Computed values

NbWV2O8 (Imm2) was studied in PBE (remark: another spin order may be lower), where its total spin moment equals 4.45 μB per formula unit. Within PBEsol+SOC, RbReF6 (Fm-3m) (remark: another spin order may be lower) is found to have a total spin moment of 1.84 μB per formula unit.